DFT results

[SCAN] Nb3WFe2 (space group P4/mmm), no spin (remark: doubtful: it includes the strain energy of another functional's geometry): energy relative to the ferromagnetically initialized state = 326.2 meV per Fe atom